formula; space group; theory; calculated bandgap [eV]
tetragonal Al1 B1 P2; P-4m2; LDA; 0.53